r2SCAN meta-GGA predicts that KCaP3O9 (space group P-6c2) has an E_hull of 1 meV per atom, a cohesive energy of 5.39 eV atom⁻¹ and a theoretical density of 2.50 g cm⁻³.
r2SCAN meta-GGA predicts that Li8Sb2Po (space group Immm) has an E_hull of 19 meV per atom, a cohesive energy of 2.60 eV atom⁻¹, a theoretical density of 3.89 g cm⁻³ and a formation energy with SOC of -0.772 eV atom⁻¹.
r2SCAN+rVV10 gives C6H16AuBF4N4 (space group C2/c) an E_hull of 152 meV per atom, a cohesive energy of 4.28 eV atom⁻¹, a theoretical density of 2.54 g cm⁻³ and a formation energy with SOC of -0.635 eV atom⁻¹.
r2SCAN+rVV10 gives Cs2LiGdBr6 (space group Fm-3m) an E_hull of 0.0 meV per atom, a cohesive energy of 3.72 eV atom⁻¹ and a theoretical density of 4.53 g cm⁻³.
r2SCAN+rVV10 predicts that K2Hf(OH)6 (space group R-3) has an E_hull of 6 meV per atom, a cohesive energy of 4.48 eV atom⁻¹, a theoretical density of 3.80 g cm⁻³ and a formation energy with SOC of -1.836 eV atom⁻¹.
r2SCAN+rVV10 predicts that BaMnSiSe4 (space group P21/m) has an E_hull of 69 meV per atom, a cohesive energy of 4.21 eV atom⁻¹ and a theoretical density of 4.82 g cm⁻³.
r2SCAN meta-GGA gives LuO(OH) (space group P21/m) an E_hull of 0.0 meV per atom, a cohesive energy of 5.93 eV atom⁻¹ and a theoretical density of 8.36 g cm⁻³.
r2SCAN meta-GGA predicts that Li3PdIn2O6 (space group C2/m) has an E_hull of 80 meV per atom, a cohesive energy of 4.19 eV atom⁻¹ and a theoretical density of 5.94 g cm⁻³.